Task: estimate the r2SCAN result for Cd2 O1 Rb2 Se2 (C2/m).
Answer: unit cell volume (Z = 2) 381.3 Å³

Task: estimate the r2SCAN result for Au1 N1 Sr2 (P2₁/m).
Answer: unit cell volume (Z = 2) 188.2 Å³

Q: What does HSE06+D3(BJ) give for S2 Se4 Ti2 W1 (Cm)?
A: The unit cell volume (Z = 2) is 341.5 Å³.

Task: estimate the HSE06 result for Pu1 Rh2 (Fd3̄m).
Answer: unit cell volume (Z = 8) 418.8 Å³ and volume per atom 17.45 Å³

Q: What does PET-OMAD-S (machine-learned potential) give for As2 Mg1 Re1 (R3m)?
A: The unit cell volume (hexagonal axes, 12 atoms) is 279.4 Å³.

Q: What does r2SCAN give for Al4 O1 Si6 Sr10 (Immm)?
A: The unit cell volume is 1189 Å³ and the number of atoms in the cell is 42.

Q: What does MACE-MPA-0 (machine-learned potential) give for Ba2TiSnO6 (Pmm2)?
A: The unit cell volume is 140.0 Å³ and the number of atoms in the cell is 10.

Task: estimate the r²SCAN+U result for Co1 Cs1 Ge2 O6 (P3̄1m).
Answer: unit cell volume (10 atoms) 150.3 Å³

Q: What does PET-OMat-S (machine-learned potential) give for Ga4PAs3 (P3m1)?
A: The unit cell volume is 184.4 Å³, the number of atoms in the cell is 8 and the volume per atom is 23.05 Å³.

Q: What does MACE-MPA-0 (machine-learned potential) give for ferric oxide (R3̄c)?
A: The unit cell volume (hexagonal axes) is 327.3 Å³, the number of formula units Z is 6 and the volume per atom is 10.91 Å³.

Q: What does r2SCAN give for Fe4Pt (I4/m)?
A: The unit cell volume (Z = 2) is 126.2 Å³.

Q: What does MACE-MPA-0 (machine-learned potential) give for rutile-type zirconia (P4₂/mnm)?
A: The unit cell volume (Z = 2) is 79.98 Å³ and the volume per atom is 13.33 Å³.

Q: What does PET-OMat-S (machine-learned potential) give for Co1 Ni2 Sn4 (C2/m)?
A: The unit cell volume (Z = 2) is 252.9 Å³.

Task: estimate the HSE06 result for Ba3 Nb2 O12 Ti2 (Pn3̄m).
Answer: unit cell volume (Z = 2) 504.6 Å³ and volume per atom 13.28 Å³

Q: What does MACE-MPA-0+D3(BJ) (machine-learned potential) give for Ba2SiGeSe6 (C2)?
A: The unit cell volume is 584.1 Å³ and the number of formula units Z is 2.

Q: What does SOGGA give for TiWAl (Fmm2)?
A: The unit cell volume is 560.1 Å³, the number of formula units Z is 12 and the volume per atom is 15.56 Å³.